γ-MoC (P-6m2), -2% biaxial strain in the (0001) plane
functional: PBEsol+DMFT
electronic heat capacity coefficient γ: 0.982 mJ/(mol K²)
experiment: unstrained MoC (phase not stated): Sommerfeld coefficient 4.4 mJ/(mol K²) (nearly stoichiometric, composition closest to 1:1)

HfTi3P4 (Pm-3m)
functional: PBEsol+DMFT
electronic heat capacity coefficient γ: 14.032 mJ/(mol K²)

SmNi2Si2 (I4/mmm)
functional: PBEsol+DMFT
electronic heat capacity coefficient γ: 8.990 mJ/(mol K²)

Co2Rh3NiAl6 (Pm)
functional: PBEsol+DMFT
electronic heat capacity coefficient γ: 15.02 mJ/(mol K²)